r2SCAN run on sodium chromium vanadium oxide (NaCrVO₄) [No. 74] finished: cell volume = 309.7 Å³, number of formula units Z = 4
r²SCAN+rVV10 run on Ag₂S (silver sulfide) [No. 18] finished: unit cell volume (Z = 2) = 120.8 Å³
r2SCAN run on lanthanum silver gold silicide (La₄Ag₃AuSi₄) [No. 44] finished: unit cell volume = 566.1 Å³, number of formula units Z = 2
HSE06 run on NdGaO3 [Pnma] finished: unit cell volume (20 atoms) = 231.0 Å³
r²SCAN+rVV10 run on lithium scandium plutonium telluride (Li₃ScPu₂Te₆) [No. 12] finished: volume of the conventional unit cell = 680.9 Å³, number of atoms in the cell = 24
r²SCAN+U+rVV10 run on cadmium manganese tungsten iodide (CdMnWI₇) [No. 12] finished: unit cell volume = 1429 Å³, number of atoms in the cell = 40
rev-vdW-DF2 run on chromium niobium selenide (CrNbSe₄) [No. 31] finished: volume of the conventional unit cell (Z = 2) = 256.6 Å³
r2SCAN run on MnIrBeSi [F-43m] finished: volume of the unit cell = 197.8 Å³, number of atoms in the cell = 16, volume per atom = 12.36 Å³
PBEsol run on InGeTe2 [R-3m] finished: volume of the conventional unit cell (hexagonal axes) = 326.3 Å³, number of atoms in the cell = 12
r2SCAN run on LuTc₂SiC [No. 63] finished: unit-cell volume = 293.0 Å³, number of formula units Z = 4
PBEsol run on lanthanum hafnium phosphide (LaHfP₂) [No. 166] finished: unit cell volume (hexagonal axes, Z = 3) = 255.4 Å³, volume per atom = 21.28 Å³
r2SCAN run on silver magnesium indium oxide (AgMg₂InO₄) [No. 164] finished: volume of the conventional unit cell (Z = 1) = 105.8 Å³, volume per atom = 13.23 Å³
r²SCAN+rVV10 run on barium phosphide (Ba₃P₁₄) [No. 155] finished: unit cell volume (hexagonal axes) = 1339 Å³, number of atoms in the cell = 51
TM run on chalcopyrite copper aluminum disulfide [No. 122] finished: cell volume V (Z = 4) = 289.5 Å³
HSE06+D3 run on CaS₂O₆ [No. 146] finished: unit-cell volume (hexagonal axes) = 464.1 Å³, number of formula units Z = 3, volume per atom = 17.19 Å³
r2SCAN run on lanthanum hafnium germanide (LaHfGe₃) [No. 194] finished: volume of the conventional unit cell = 218.9 Å³, number of atoms in the cell = 10
SevenNet-l3i5 (machine-learned potential) run on TiNbMoCu intermetallic [No. 47] finished: unit cell volume = 252.7 Å³, number of atoms in the cell = 16
PET-OMat-S (machine-learned potential) run on MgZn4Se2Te3 [R3m] finished: unit cell volume (hexagonal axes) = 841.5 Å³, number of formula units Z = 3
PET-OMAD-S (machine-learned potential) run on ZrTa3Pt2Ge4 [Cm] finished: unit cell volume = 330.8 Å³, number of formula units Z = 2, volume per atom = 16.54 Å³
PBE+D3 run on orthorhombic lanthanum rhodate finished: cell volume (20 atoms) = 250.6 Å³, volume per atom = 12.53 Å³
HSE06 run on Rb₂BaCd₂SeS₃ [No. 8] finished: unit-cell volume = 587.8 Å³, number of formula units Z = 2
revPBE+D3 run on Hg7InS6Cl5 [P-1] finished: cell volume V (Z = 2) = 949.6 Å³, volume per atom = 24.99 Å³
GFN1-xTB (tight binding) run on Co3NiSi4 [R3] finished: unit cell volume (hexagonal axes, 24 atoms) = 280.4 Å³, volume per atom = 11.68 Å³
PBEsol run on La₃Y₃TaNbO₁₄ [No. 1] finished: unit cell volume = 301.9 Å³, number of atoms in the cell = 22